Within r2SCAN, Mg2Au [Pnma] is found to have an imaginary dielectric function ε2 (interband only) at 0.5 eV of 84, an imaginary dielectric function ε2 (interband only) at 0.75 eV of 52, an imaginary dielectric function ε2 (interband only) at 1 eV of 38, an imaginary dielectric function ε2 (interband only) at 1.25 eV of 30, an imaginary dielectric function ε2 (interband only) at 1.5 eV of 18 and an imaginary dielectric function ε2 (interband only) at 2 eV of 12.
Within r2SCAN, CaLa2Ir [R-3m] is found to have an imaginary dielectric function ε2 (interband only) at 0.5 eV of 76, an imaginary dielectric function ε2 (interband only) at 0.75 eV of 42, an imaginary dielectric function ε2 (interband only) at 1 eV of 27, an imaginary dielectric function ε2 (interband only) at 1.25 eV of 21, an imaginary dielectric function ε2 (interband only) at 1.5 eV of 14 and an imaginary dielectric function ε2 (interband only) at 2 eV of 6.3.
Within r2SCAN, ErZnAl [P6_3/mmc] is found to have an imaginary dielectric function ε2 (interband only) at 3 eV of 13 and an imaginary dielectric function ε2 (interband only) at 5 eV of 8.1.
Ca2AgSi [P2_1/m] was studied in r2SCAN, where its imaginary dielectric function ε2 (interband only) at 3 eV equals 8.0 and its imaginary dielectric function ε2 (interband only) at 5 eV equals 4.9.
Within r2SCAN, YSc2AgN [P4/mmm] is found to have an imaginary dielectric function ε2 (interband only) at 3 eV of 7.6 and an imaginary dielectric function ε2 (interband only) at 5 eV of 7.6.
Within r2SCAN, Pt3Bi2Te2 [C2/m] is found to have an imaginary dielectric function ε2 (interband only) at 0.5 eV of 64, an imaginary dielectric function ε2 (interband only) at 0.75 eV of 50, an imaginary dielectric function ε2 (interband only) at 1 eV of 45, an imaginary dielectric function ε2 (interband only) at 1.25 eV of 38, an imaginary dielectric function ε2 (interband only) at 1.5 eV of 30 and an imaginary dielectric function ε2 (interband only) at 2 eV of 21.
Ti3Te4Se2 [P3m1] was studied in r2SCAN+rVV10, where its imaginary dielectric function ε2 (interband only) at 3 eV equals 10 and its imaginary dielectric function ε2 (interband only) at 5 eV equals 5.2.
Within r2SCAN, Ti2BiS [R-3m] is found to have an imaginary dielectric function ε2 (interband only) at 0.5 eV of 45, an imaginary dielectric function ε2 (interband only) at 0.75 eV of 40, an imaginary dielectric function ε2 (interband only) at 1 eV of 44, an imaginary dielectric function ε2 (interband only) at 1.25 eV of 38, an imaginary dielectric function ε2 (interband only) at 1.5 eV of 28 and an imaginary dielectric function ε2 (interband only) at 2 eV of 18.
Ba3Pd4Ga4 [I-43m] was studied in r2SCAN, where its imaginary dielectric function ε2 (interband only) at 3 eV equals 8.8 and its imaginary dielectric function ε2 (interband only) at 5 eV equals 5.1.
Within r2SCAN, Y4PdPt3 [Pm] is found to have an imaginary dielectric function ε2 (interband only) at 3 eV of 13 and an imaginary dielectric function ε2 (interband only) at 5 eV of 7.6.
Within r2SCAN, TiRhPtGa [I-4m2] is found to have an imaginary dielectric function ε2 (interband only) at 3 eV of 24 and an imaginary dielectric function ε2 (interband only) at 5 eV of 8.6.
Within r2SCAN+rVV10, La3RhNTe [P2_1/m] is found to have an imaginary dielectric function ε2 (interband only) at 3 eV of 10 and an imaginary dielectric function ε2 (interband only) at 5 eV of 8.7.